Calculated properties

Compound, Symmetry, System, Functional, Remark, Result, expt.
MgAl3NOF12, P1, -, HSE, -, calculated direct gap E_g^dir 4.02 eV, -
Ag3AuSe2, I4132, Ag vacancy, HSE, -, acceptor ionization energy (-/0) 0.04 eV; (-/0) defect level below the bottom of the conduction band 0.85 eV, -
Rh6PtSn, "C2/m, monoclinic", -, r²SCAN, -, C11 388 GPa; C12 190 GPa; C13 159 GPa; C22 353 GPa; C23 179 GPa; C33 371 GPa, -
CrRu3P2, Pmc21, 99Ru Mössbauer spectrum, r²SCAN, -, ⟨δ⟩ relative to Ru metal -0.44 mm/s, -
RbK2AcI6, "R3, rhombohedral", -, r²SCAN+rVV10, -, energy above the convex hull 73 meV per atom; cohesive energy of the solid 3.23 eV per atom; density ρ 3.78 g/cm³; formation energy with SOC -1.690 eV per atom, -
MgNi3Sn3, "R-3, rhombohedral", -, r²SCAN, -, unscreened Drude plasma energy 4.45 eV; smallest eigenvalue of the unscreened plasma frequency tensor 4.35 eV; lowest plasmon energy 14.23 eV; solar absorptance of an opaque sample 46 %; T_lum (film thickness 10 nm) 22 %; spectral extent of optical hyperbolicity 0.00 eV, -
"Pmc21 AlInN2(110) [wurtzite (10-10)] on Fm-3m Li2O(111), fit 2", -, -, r²SCAN+rVV10, -, work of separation W_sep 1.78 J/m²; minimum interfacial distance 1.82 angstrom; interface dipole potential step ΔV 2.58 eV, -
Mg2NiCuGe2, "Ibam, orthorhombic", -, r²SCAN, -, ε′(633 nm) -2.4; dielectric loss factor ε″ at 633 nm wavelength 8.9, -
Cu2Zn3S4, "P41212, tetragonal", -, r²SCAN+rVV10, -, total magnetic moment per atom 0.00 μB per atom, -
Pr2Mo2C3, "P21/c, monoclinic", -, r²SCAN, -, C46 8.7 GPa, -
Sm3(BO3)S3, "P-1, triclinic", -, r²SCAN, -, Frohlich constant for electrons 1.86; polaronic binding energy of a conduction electron 83 meV; e⁻ polaron eff. mass 0.92 m_e; hole polaron coupling constant (Froehlich alpha) 1.90; polaron binding energy E_p (holes) 84 meV; m* (hole polaron) 1.1 m_e, -
potassium trichlorocuprate(I) (K2CuCl3), "Pnma, orthorhombic", hole transport, r²SCAN + spin-orbit coupling, "The holes are so heavy that they may hop rather than move in bands, which the calculation assumes", absolute Seebeck coefficient S(T = 600 K) at doping level N = 1e+18 cm⁻³ 812 μV K⁻¹; absolute Seebeck coefficient S(T = 600 K) at doping level N = 1e+19 cm⁻³ 614 μV K⁻¹; absolute Seebeck coefficient S(T = 600 K) at doping level N = 1e+20 cm⁻³ 416 μV K⁻¹; absolute Seebeck coefficient S(T = 600 K) at doping level N = 1e+21 cm⁻³ 219 μV K⁻¹, -
Zr2Ru5AlB2, "P4/mbm, tetragonal", -, r²SCAN, -, R(450 nm) 49 %; R(550 nm) 46 %; R(633 nm) 46 %; R(650 nm) 45 %, -
Cu2ZnSiSe4, Pmn21, -, r²SCAN, -, electronic dielectric constant 8.03; ionic contribution to the dielectric constant 2.08; refractive index (RI) 2.83; birefringence Δn 0.102; below-bandgap Fresnel reflectance 0.229; high-frequency polarizability α_∞ 28.3 Å³ per formula unit, -
C14H24Cl2N4O10, P-1, -, r²SCAN+rVV10, -, mean Bader atomic volume of carbon 9.5 Å3; mean Bader atomic volume of hydrogen 4.7 Å3; mean Bader atomic volume of oxygen 17.5 Å3; mean Bader atomic volume of nitrogen 12.4 Å3; mean Bader atomic volume of chlorine 5.5 Å3, -
Th3P4-type La3S4, -, -, MS2, -, enthalpy of formation -2.33 eV per atom, formation enthalpy = -401 kcal/mol (298 K)